Calculated properties

Within r2SCAN+rVV10, MgCl₂·12H₂O (space group P2₁/c) is found to have a magnesium electric field gradient (V_zz) of -0.22 ×10²¹ V/m², an EFG asymmetry (Mg) of 0.70, a Mg quadrupolar coupling magnitude of 1.04 MHz, a highest-frequency Mg NQR line of 0.290 MHz, a chlorine electric field gradient (V_zz) of -1.20 ×10²¹ V/m² and an EFG asymmetry (Cl) of 0.91.
Sr3Cu2Ag4 (space group C2/m) was studied in r2SCAN meta-GGA, where its copper electric field gradient (V_zz) equals 4.11 ×10²¹ V/m², its EFG asymmetry (Cu) equals 0.03, its Cu quadrupolar coupling magnitude equals 21.9 MHz and its highest-frequency Cu NQR line equals 10.9 MHz.
Y₂FeIn₃ (space group P6₃/mmc) was studied in r2SCAN meta-GGA, where its yttrium electric field gradient (V_zz) equals 3.09 ×10²¹ V/m², its EFG asymmetry (Y) equals 0.14, its iron electric field gradient (V_zz) equals -4.58 ×10²¹ V/m², its EFG asymmetry (Fe) equals 0.07, its indium electric field gradient (V_zz) equals -12.4 ×10²¹ V/m² and its EFG asymmetry (In) equals 0.53.
Within r2SCAN meta-GGA, Co₂RhIr₉ (space group P4/mmm) is found to have a cobalt electric field gradient (V_zz) of 0.75 ×10²¹ V/m², a Co quadrupolar coupling magnitude of 7.66 MHz, a highest-frequency Co NQR line of 1.64 MHz, a rhodium electric field gradient (V_zz) of -1.06 ×10²¹ V/m² and an EFG asymmetry (Rh) of 0.80.
Pb₂FeIrO₈ (space group Cmmm) was studied in r2SCAN meta-GGA, where its lead electric field gradient (V_zz) equals 8.37 ×10²¹ V/m², its EFG asymmetry (Pb) equals 0.13, its iron electric field gradient (V_zz) equals 8.56 ×10²¹ V/m² and its EFG asymmetry (Fe) equals 0.82.
Within r2SCAN meta-GGA, TiInBi (space group Ima2) is found to have a titanium electric field gradient (V_zz) of -3.44 ×10²¹ V/m², an EFG asymmetry (Ti) of 0.27, a Ti quadrupolar coupling magnitude of 20.5 MHz, a highest-frequency Ti NQR line of 4.37 MHz, an indium electric field gradient (V_zz) of -29.0 ×10²¹ V/m² and an EFG asymmetry (In) of 0.33.
C₁₄H₂₀BClFeOSn (space group P1̄) was studied in r2SCAN+rVV10, where its iron electric field gradient (V_zz) equals 10.9 ×10²¹ V/m², its EFG asymmetry (Fe) equals 0.14, its tin electric field gradient (V_zz) equals 44.3 ×10²¹ V/m², its EFG asymmetry (Sn) equals 0.05, its boron electric field gradient (V_zz) equals 3.78 ×10²¹ V/m² and its EFG asymmetry (B) equals 0.56.
Within r2SCAN+rVV10, WMoSe₂S₂ (space group P6̄m2) is found to have a tungsten electric field gradient (V_zz) of -18.9 ×10²¹ V/m², an EFG asymmetry (W) of 0.00, a molybdenum electric field gradient (V_zz) of -5.92 ×10²¹ V/m², an EFG asymmetry (Mo) of 0.00, a Mo quadrupolar coupling magnitude of 3.15 MHz and a highest-frequency Mo NQR line of 0.945 MHz.
Within r2SCAN meta-GGA, Mn₂Fe₂Co₂GaAl (space group P4̄m2) is found to have a gallium electric field gradient (V_zz) of 0.23 ×10²¹ V/m², an EFG asymmetry (Ga) of 0.00, a Ga quadrupolar coupling magnitude of 0.957 MHz, a highest-frequency Ga NQR line of 0.479 MHz, an aluminum electric field gradient (V_zz) of -0.07 ×10²¹ V/m² and an EFG asymmetry (Al) of 0.00.
NaLi₂CoH₆ (space group P3̄m1) was studied in r2SCAN meta-GGA, where its hydrogen electric field gradient (V_zz) equals 1.02 ×10²¹ V/m², its EFG asymmetry (H) equals 0.34, its H quadrupolar coupling magnitude equals 0.071 MHz and its highest-frequency H NQR line equals 0.059 MHz.
magnesium aluminum hydride (space group P3̄m1) was studied in r2SCAN+rVV10, where its magnesium electric field gradient (V_zz) equals -0.101 ×10²¹ V/m², its EFG asymmetry (Mg) equals 0.00, its Mg quadrupolar coupling magnitude equals 0.486 MHz, its highest-frequency Mg NQR line equals 0.146 MHz, its aluminum electric field gradient (V_zz) equals -2.43 ×10²¹ V/m² and its EFG asymmetry (Al) equals 0.00.
Within r2SCAN meta-GGA, Zr₉Mo₄B (space group P6₃/mmc) is found to have a boron electric field gradient (V_zz) of -0.80 ×10²¹ V/m², an EFG asymmetry (B) of 0.00, a B quadrupolar coupling magnitude of 0.787 MHz and a highest-frequency B NQR line of 0.393 MHz.